Calculated properties

Task: estimate the r2SCAN result for Ni<sub>4</sub>Zn<sub>3</sub>Si in #123.
Answer: width of hyperbolic range 0.00 eV and mean interband ε2 from 800 to 2500 nm 36

Q: What does r2SCAN give for Hf<sub>2</sub>Pd<sub>3</sub>Pt in #99?
A: The unscreened plasma energy of free electrons is 4.48 eV, the least unscreened plasma energy over polarisations is 3.67 eV, the lowest plasmon is 10.99 eV, the sunlight absorbed by an opaque piece is 51 %, the daylight through a 10 nm film is 40 % and the width of hyperbolic range is 0.00 eV.

Q: What does r2SCAN+rVV10 give for Rb4OICl in Cmcm?
A: The energy above hull is 39 meV/atom, the cohesive energy is 2.89 eV/atom, the density is 3.40 g/cm³ and the formation energy with spin-orbit coupling is -1.607 eV/atom.

Q: What does r2SCAN give for GaSbO<sub>4</sub> (gallium antimonate) in #109?
A: The rms displacement along one axis at 0 K (Ga) is 0.035 Å, the rms displacement along one axis at 0 K (Sb) is 0.027 Å and the rms displacement along one axis at 0 K (O) is 0.052 Å.

Task: estimate the r2SCAN result for Y<sub>3</sub>RhAl<sub>3</sub>Sn<sub>2</sub> in #189.
Answer: bulk modulus 86 GPa

Task: estimate the r2SCAN result for melt-quenched amorphous zirconium-phosphorus (77 at.% Zr and 23 at.% P) (remark: a learned potential made the glass).
Answer: harmonic heat capacity (500 K) 0.314 J/(g K) and harmonic heat capacity (600 K) 0.317 J/(g K)

Q: What does r2SCAN give for NiPdTe in Pnma?
A: The mean Bader charge (Ni) is 0.07 e, the mean Bader charge (Pd) is -0.16 e and the mean Bader charge (Te) is 0.09 e.

Q: What does r2SCAN give for an YCuOTe(102) slab in #129?
A: The surface energy is 0.52 J/m2.

Task: estimate the r2SCAN+rVV10 result for C<sub>18</sub>H<sub>28</sub>CoN<sub>14</sub>O<sub>2</sub>S<sub>2</sub> in #2.
Answer: mean Bader charge (Co) 1.40 e, mean Bader charge (C) 0.61 e, mean Bader charge (O) -1.23 e, mean Bader charge (N) -1.04 e, mean Bader charge (H) 0.16 e and mean Bader charge (S) 0.13 e

Task: estimate the r2SCAN result for Rb3KAu2H6 in P-3m1.
Answer: volume 22.5 Å³/atom

Q: What does r2SCAN+rVV10 give for Rb<sub>6</sub>IBr<sub>5</sub> in #12?
A: The energy above hull is 7 meV/atom, the cohesive energy is 3.09 eV/atom, the density is 3.46 g/cm³ and the formation energy with spin-orbit coupling is -1.927 eV/atom.

Task: estimate the LDA result for Ba<sub>2</sub>YInTe<sub>5</sub> in #36.
Answer: formation energy -1.33 eV/atom

Q: What does r2SCAN+rVV10 give for AlBr2Cl in Amm2?
A: The electrons per atom (filled shells, Al 3p) is 1.6, the electrons per atom (filled shells, Br 4p) is 5.3, the band centre from the valence band top (filled shells, Br 4p) is -1.84 eV, the electrons per atom (filled shells, Cl 3p) is 5.4 and the band centre from the valence band top (filled shells, Cl 3p) is -2.71 eV.

Q: What does r2SCAN with HSE06 band edges give for a magnesium-site vacancy in Ba<sub>2</sub>Mg(BO<sub>3</sub>)<sub>2</sub> in #166 (growth conditions giving the lowest defect formation energy)?
A: The formation energy with Fermi level in mid gap is -0.60 eV.

Task: estimate the r2SCAN+rVV10 and r2SCAN result for CHKN<sub>2</sub> (potassium hydrogen cyanamide) in #19.
Answer: electron Frohlich coupling 3.80, electron polaron binding 146 meV, electron polaron mass 1.5 m_e, hole Frohlich coupling 11.4 and mean longitudinal polar phonon 36 meV

Task: estimate the HSE06 result for La<sub>3</sub>GaSi<sub>3</sub> in #44.
Answer: sizes of the largest moments within atomic spheres (La) 0.15 μB

Q: What does r2SCAN give for the (101) surface of HfSb2 in I4/mcm (4.5 Å film)?
A: The mean distance to the nearest neighbour is 2.879 Å, the distance between the film's outermost nuclei is 3.657 Å and the shortest distance between two atoms is 2.873 Å.

Q: What does r2SCAN give for KNa<sub>4</sub>(CN<sub>2</sub>)<sub>2</sub>(N<sub>3</sub>) in #12?
A: The electronic permittivity is 2.70, the lowest optical vibration is 96 cm⁻¹, the highest vibration at Γ, with the longitudinal shift is 2202 cm⁻¹ and the polar coupling factor 1/ε∞ − 1/ε0 is 0.213.

Q: What does r2SCAN+U give for PuTa3O10 in Fddd?
A: The sizes of spin moments (with spin-orbit coupling, Pu) is 2.43 μB and the net spin moment (with spin-orbit coupling) is 2.91 μB per formula unit.

Task: estimate the r2SCAN result for HfCu6Zn5 in Cmmm.
Answer: states at Fermi level with spin-orbit coupling 0.25 per eV per atom and cohesive energy with spin-orbit coupling 3.15 eV/atom

Task: estimate the AM05 result for ZrIrCuIn in #216.
Answer: density of states within about 0.2 eV of the Fermi level 0.709 states/eV per atom and mean Fermi velocity 3.698 10⁵ m/s

Q: What does HSE06 give for a titanium-on-hafnium substitution in glassy La<sub>2</sub>Hf<sub>2</sub>O<sub>7</sub> (mean across sites) (remark: this method failed its lab check; a learned potential made the glass; the carrier often lies away from the defect)?
A: The transition level above valence band (-1/-2) is 4.83 eV and the transition level below conduction band (-1/-2) is 0.50 eV.

Task: estimate the r2SCAN result for Zr4GeAs in P4/mcc (remark: metallic, and in good metals electrons carry most of the heat).
Answer: bulk over shear modulus 1.41, longitudinal sound speed 5.95 km/s, transverse sound speed 3.60 km/s, mean sound speed 3.98 km/s, Debye temperature 437 K and minimum lattice thermal conductivity 1.0 W/(m K)

Task: estimate the AMSET without the carriers' screening of phonons (r2SCAN's bands fitted to HSE06's, with spin-orbit coupling) result for AgCu<sub>3</sub>O<sub>2</sub> in #166 (temperature: 900, bands: hse06, carriers: holes, doping: 19).
Answer: mobility of holes at 900 K by AMSET 3 cm²/(V s), mobility of holes at 900 K by AMSET along the second-best axis 4 cm²/(V s), share of polar phonons in the pure crystal's scattering of holes at 900 K 83 %, rate at which polar phonons scatter holes in the pure crystal at 900 K 201.6 per ps, mobility with 10¹⁹ holes per cm³ at 900 K by AMSET 3 cm²/(V s) and conductivity with 10¹⁹ holes per cm³ at 900 K by AMSET 5 S/cm